{"formula": "melt-quenched amorphous N0.5714Si0.4286", "case": "Au dopant on a Si site (AuSi), Δμ_Au = 0 (fcc Au), Δμ_Si = 0 (elemental Si), E_F − E_VBM = 0, site average", "xc": "r²SCAN", "remark": "the same calculation in HSE06 failed its lab check in oxides; a learned potential made the glass", "defect formation energy (q = 0) [eV]": 7.95, "defect formation energy (q = -1) [eV]": 8.42, "defect formation energy (q = -2) [eV]": 10.06, "defect formation energy (q = -3) [eV]": 12.04}